Task: estimate the DFT (r2SCAN) result for orthorhombic KPdBrF2 (Cmcm).
Answer: percentage of solar radiation absorbed by an opaque slab 48 %, width of the hyperbolic region 2.38 eV and interband ε_2 averaged over 800–2500 nm 6.0

Task: estimate the DFT (r2SCAN) result for hexagonal BaZnGe (P63/mmc).
Answer: absorption cross section per particle volume (C_abs/V) for a small sphere immersed in water, 400 to 700 nm 14 μm²/μm³ and absorption cross section per particle volume (C_abs/V) for a small sphere immersed in water, 700 to 1350 nm 3.9 μm²/μm³

Task: estimate the DFT (r2SCAN) result for tetragonal BaCu6As2 (P4/mmm).
Answer: shear modulus 27.4 GPa, Young's modulus E 73.5 GPa, Poisson's ratio ν 0.34, crystallographic density D_x 7.29 g cm⁻³, inverse volume compressibility 76.3 GPa and A^U 4.0

Q: What does DFT (r2SCAN) give for tetragonal Ca2MgPd4Ga3 (P-4m2)?
A: The width of the hyperbolic region is 0.00 eV and the interband ε_2 averaged over 800–2500 nm is 46.

Task: estimate the DFT (r2SCAN) result for amorphous Fe76B14Co10 (remark: a learned potential made the glass; some cells are partly ordered; this method failed its lab check).
Answer: lattice component of the thermal conductivity at 300 K 0.96 W/(m K)

Task: estimate the r²SCAN+rVV10 result for trigonal CsNaTcCl6 (P-31c).
Answer: d_NN(Tc–Cl) 2.37 Å, d_NN(Na–Cl) 2.75 Å and d_NN(Cs–Cl) 3.42 Å

Q: What does DFT (r2SCAN) give for tetragonal EuCuTeF (P4/nmm)?
A: The Cu quadrupolar coupling magnitude is 2.62 MHz, the position of the highest-frequency peak in the copper NQR spectrum is 1.31 MHz, the electric field gradient V_zz at Te is 2.69 ×10²¹ V/m², the η_Q(Te) is 0.00, the electric field gradient V_zz at F is -0.064 ×10²¹ V/m² and the η_Q(F) is 0.00.

Task: estimate the r²SCAN+rVV10 result for monoclinic Sb2Te3 (C2/m).
Answer: elastic stiffness C46 15.1 GPa

Task: estimate the DFT (r2SCAN) result for Fe2SeS3 (Pm).
Answer: splitting of the top two valence bands 0.14 eV

Q: What does DFT (r2SCAN) give for rhombohedral NaCd2Zn2P3 (R-3m) (at 300 kelvin)?
A: The median speed of the phonons responsible for heat conduction along the easiest heat-flow direction is 1.7 km s⁻¹ and the median τ_ph (heat carriers, highest-κ direction) is 6.7 ps.

Q: What does DFT (r2SCAN) give for a random alloy of Mn0.75Zr0.25Pt3 (Pm-3m)?
A: The formation energy per atom is -0.67 eV atom⁻¹.

Q: What does DFT (PBEsol) give for orthorhombic PbMgSnTe3 (Imm2)?
A: The minimum optical phonon frequency ω_min at the Γ point (imaginary modes negative) is 39.89 cm-1.

Task: estimate the r²SCAN+rVV10 result for C10H13Cl2N3O4 (P-1).
Answer: average Bader volume per C atom 8.4 Å3, average Bader volume per H atom 3.8 Å3, average Bader volume per O atom 17.4 Å3, average Bader volume per N atom 14.2 Å3 and average Bader volume per Cl atom 29.3 Å3

Q: What does DFT (PBEsol) give for orthorhombic Mn3Co2PtIr2 (Fmm2) (remark: not the ground state)?
A: The electronic density of states near the Fermi level (within about 0.4 eV) is 1.116 states/eV per atom and the highest spin moment of any atom is 2.595 Bohr magnetons.

Task: estimate the DFT (r2SCAN) result for tetragonal TiPdPt2 (P4/mmm).
Answer: perceptual lightness L* 84, a* coordinate in CIELAB color space -1, colour coordinate b* -2 and C*_ab 2

Q: What does DFT (r2SCAN) give for tetragonal La2CoAl4Ge2 (I4/mmm)?
A: The interband ε_2 at 0.5 eV is 14, the interband ε_2 at 0.75 eV is 18, the interband ε_2 at 1 eV is 23, the interband ε_2 at 1.25 eV is 25, the interband ε_2 at 1.5 eV is 20 and the interband ε_2 at 2 eV is 16.

Q: What does DFT (r2SCAN) give for orthorhombic PtCu5Al2 (Pbam)?
A: The computed band gap including spin-orbit coupling is 0.00 eV.

Q: What does hybrid DFT (HSE06) give for a magnesium-on-copper substitution (MgCu) in chalcopyrite-type CuPN2?
A: The transition level ε(1+/0) measured from the VBM is 3.23 eV and the donor ionization energy (1+/0) is 0.05 eV.

Task: estimate the r²SCAN+rVV10 result for orthorhombic ScInSb2 (C2221).
Answer: cell volume per atom 25.1 Å³ per atom

Q: What does PET-OMat-S (machine-learned potential) give for orthorhombic Sc2CoNiZn2 (Pmna)?
A: The formation energy per atom is -0.37 eV atom⁻¹.

Q: What does r²SCAN+rVV10 give for orthorhombic K3AsS4(010) (Pnma) (K-terminated, with S beneath)?
A: The directionally averaged tensile surface stress is 0.2 N/m.

Q: What does DFT (r2SCAN) give for monoclinic HgZnP2O7 (C2)?
A: The formation energy per atom is -1.93 eV atom⁻¹.

Q: What does r²SCAN with spin–orbit coupling give for free carriers (electrons) in pyrite-type SiN2?
A: The peak relaxation-time-normalized power factor at 300 K is 32 ×10¹⁰ W/(m K² s), the peak relaxation-time-normalized power factor at 600 K is 90 ×10¹⁰ W/(m K² s) and the peak relaxation-time-normalized power factor at 900 K is 140 ×10¹⁰ W/(m K² s).

Q: What does DFT (r2SCAN) give for the 151Eu Mössbauer spectrum of orthorhombic EuCu2 (Imma)?
A: The δ(Eu) relative to EuF3 is -5.2 mm/s, the quadrupolar coupling constant at the Eu nucleus is -3.57 mm/s, the electric field gradient V_zz at Eu is -2.84 ×10²¹ V/m² and the η_Q(Eu) is 0.19.